At the rSCAN level, Sc3ZrO (Pm-3m) shows a cell volume V of 92.31 Å³, a number of formula units Z of 1 and a volume per atom of 18.46 Å³.
At the DFT-PBEsol level, rhombohedral DyInSe₂ (R3̄m, #166) shows a cell volume V (hexagonal axes, Z = 3) of 322.3 Å³.
At the DFT-PBEsol level, tetragonal MgHgTe₂ (P4̄m2, #115) shows a cell volume of 135.5 Å³, a number of formula units Z of 1 and a volume per atom of 33.89 Å³.
At the DFT-r2SCAN level, cubic Cs₉Tl₄O₃ (I23, #197) shows a volume of the unit cell of 2473 Å³ and a number of formula units Z of 4.
At the r2SCAN+rVV10 level, K2ZnBr4 (P21) shows a volume of the conventional unit cell (Z = 2) of 448.7 Å³.
At the r2SCAN+rVV10 level, tetragonal CsTl₄Cl₅ (P4/m, #83) shows a unit-cell volume (10 atoms) of 287.0 Å³ and a volume per atom of 28.70 Å³.
At the DFT-HSE06 level, cubic LiMgAs (F4̄3m, #216) shows a volume of the unit cell (12 atoms) of 234.2 Å³.
At the DFT-PBEsol level, orthorhombic WSO₂ (Cmmm, #65) shows a cell volume (24 atoms) of 439.5 Å³.
At the DFT-HSE06 level, rhombohedral Li₅MgSnBi (R3m, #160) shows a volume of the unit cell (hexagonal axes, 24 atoms) of 456.2 Å³ and a volume per atom of 19.01 Å³.
According to PET-OMAD-S (machine-learned potential), wurtzite SiGe has a cell volume V (4 atoms) of 84.76 Å³.
According to r2SCAN+rVV10, orthorhombic SrCu₂GeSe₄ (Ama2, #40) has a volume of the unit cell of 738.2 Å³, a number of formula units Z of 4 and a volume per atom of 23.07 Å³.
According to DFT-PBE, monoclinic Zn₂Ge₂As₃P (C2, #5) has a unit cell volume of 362.7 Å³ and a number of formula units Z of 2.
According to DFT-PBEsol, trigonal GaAl₂P₂N (P3m1, #156) has a unit cell volume of 100.4 Å³, a number of formula units Z of 1 and a volume per atom of 16.74 Å³.
At the MS2 level, monoclinic Rb₅Li₆B₁₁O₂₂ (C2, #5) shows a cell volume V of 1088 Å³, a number of formula units Z of 2 and a volume per atom of 12.36 Å³.
At the PBE+D3(BJ) level, TiReS2Se2 (P-6m2) shows a volume of the unit cell of 115.0 Å³, a number of formula units Z of 1 and a volume per atom of 19.16 Å³.
According to DFT-PBEsol, monoclinic HfTi₂MoC₂N₂ (C2, #5) has a volume of the unit cell (16 atoms) of 165.0 Å³.
According to PET-OMat-S (machine-learned potential), orthorhombic Cu₂InBSe₄ (Ama2, #40) has a volume of the unit cell of 676.7 Å³ and a number of atoms in the cell of 32.
According to DFT-HSE06, monoclinic GaN₅ (Cm, #8) has a unit cell volume of 204.0 Å³ and a number of formula units Z of 2.
According to SG4, cubic Cs₂NaRhF₆ (Fm3̄m, #225) has a unit cell volume (Z = 4) of 669.6 Å³.
According to rVV10, VCl2 (C2/m) has a unit cell volume (6 atoms) of 126.3 Å³.
At the DFT-PBEsol level, LiCrGe₂O₆ pyroxene shows a volume of the unit cell of 430.4 Å³ and a number of formula units Z of 4.
According to r2SCAN+rVV10, tetragonal Tl₂NiSiSe₄ (I4/mcm, #140) has a unit-cell volume of 801.0 Å³, a number of formula units Z of 4 and a volume per atom of 25.03 Å³.
At the DFT-PBE level, monoclinic CaTa₂O₆ (C2/m, #12) shows a unit cell volume of 255.1 Å³, a number of formula units Z of 2 and a volume per atom of 14.17 Å³.
According to DFT-r2SCAN, rhombohedral Mg₄PdAu₃ (R3̄m, #166) has a cell volume (hexagonal axes) of 409.0 Å³ and a number of formula units Z of 3.